r²SCAN+rVV10 run on Sc4IrCoNi2 (R-3m, no. 166) finished: volume of the unit cell (hexagonal axes) = 373.1 Å³, number of formula units Z = 3
r²SCAN+SOC run on Zn2CdS2Se (P3m1, no. 156) finished: volume of the conventional unit cell (Z = 1) = 110.3 Å³
r²SCAN+SOC run on ZnPo (F-43m) finished: cell volume V (Z = 4) = 256.7 Å³
r²SCAN+D3(BJ) run on C9H5F3MoO3 (P1) finished: unit cell volume (21 atoms) = 246.0 Å³
DFT (PBEsol) run on GeN (Pnnm) finished: unit cell volume (8 atoms) = 117.4 Å³
DFT (PBEsol) run on HfTiO4 (P2/c, no. 13) finished: unit cell volume = 150.7 Å³, number of atoms in the cell = 12
r²SCAN+rVV10 run on Sc2NiAl4Ge2 (I4/mmm) finished: unit-cell volume = 301.3 Å³, number of formula units Z = 2
DFT (r2SCAN) run on LiCa2N (P-3m1, no. 164) finished: unit cell volume (4 atoms) = 98.68 Å³
PET-OMat-S (machine-learned potential) run on Rb4Au6S5 (P31m) finished: volume of the conventional unit cell = 494.7 Å³, number of atoms in the cell = 15
hybrid DFT (HSE06) run on Mg6ZnGa2 (P-62m) finished: unit cell volume (9 atoms) = 178.8 Å³
r²SCAN+rVV10 run on MgCdBiSb3 (P1) finished: conventional cell volume (Z = 1) = 188.3 Å³
DFT (r2SCAN) run on Ta4VSb11O32 (P1, no. 1) finished: cell volume V = 637.4 Å³, number of formula units Z = 1, volume per atom = 13.28 Å³
DFT (r2SCAN) run on Hf3InC2 MAX phase finished: unit cell volume = 190.7 Å³, number of atoms in the cell = 12
DFT (r2SCAN) run on Hf7Pd35Te12 (I4/mmm, no. 139) finished: volume of the unit cell = 2121 Å³, number of formula units Z = 2
DFT (r2SCAN) run on Sr2GaSn (Amm2, no. 38) finished: unit-cell volume = 264.3 Å³, number of atoms in the cell = 8, volume per atom = 33.04 Å³
AM05 run on MgYZn2In (I-4m2, no. 119) finished: volume of the unit cell = 203.4 Å³, number of atoms in the cell = 10, volume per atom = 20.34 Å³
DFT (r2SCAN) run on Mg3BN3 (P63/m) finished: cell volume V (14 atoms) = 141.1 Å³
DFT (LDA) run on Ba6PbSnO2 (P4/mmm, no. 123) finished: conventional cell volume (Z = 1) = 311.0 Å³
DFT (r2SCAN) run on Sm4SbSe3 (I4/mmm, no. 139) finished: cell volume (Z = 2) = 480.5 Å³
DFT (r2SCAN) run on InAlO3 (P63/mmc) finished: unit cell volume (Z = 2) = 108.7 Å³, volume per atom = 10.87 Å³
r²SCAN+rVV10 run on bismuthinite (Bi2S3) (Pnma) finished: unit cell volume (20 atoms) = 501.8 Å³
PBE+D3(BJ) run on Bi2Sb2Se3Te3 (Pm) finished: volume of the unit cell (10 atoms) = 298.6 Å³
PBE+U run on MnNiF4 (Cmmm) finished: cell volume V (Z = 2) = 149.0 Å³
hybrid DFT (HSE06) run on YOs2Si2 (I4/mmm, no. 139) finished: cell volume V = 165.8 Å³, number of atoms in the cell = 10
r²SCAN+rVV10 run on TiSnO3 (R3m, no. 160) finished: volume of the unit cell (hexagonal axes, 15 atoms) = 186.9 Å³, volume per atom = 12.46 Å³
PET-OMat-S (machine-learned potential) run on W3Mo3Co7 (R3m) finished: unit-cell volume (hexagonal axes) = 496.7 Å³, number of formula units Z = 3
DFT (r2SCAN) run on ReMoWO9 (P3m1) finished: unit-cell volume = 163.2 Å³, number of formula units Z = 1
DFT (PBEsol) run on Ca2La4PdPt5 (I4/mmm) finished: unit-cell volume = 542.9 Å³, number of atoms in the cell = 24
r²SCAN+U+rVV10 run on Zn2P2Se6 (C2/c, no. 15) finished: unit cell volume (Z = 16) = 4064 Å³
r²SCAN+rVV10 run on HgGeF6 (R-3, no. 148) finished: unit cell volume (hexagonal axes, Z = 3) = 308.6 Å³
SevenNet-l3i5+D3(BJ) (machine-learned potential) run on Y3InN4 (R-3m, no. 166) finished: volume of the conventional unit cell (hexagonal axes) = 337.2 Å³, number of atoms in the cell = 24
DFT (r2SCAN) run on HfZr2Ti (I-4m2, no. 119) finished: unit-cell volume (8 atoms) = 173.1 Å³, volume per atom = 21.64 Å³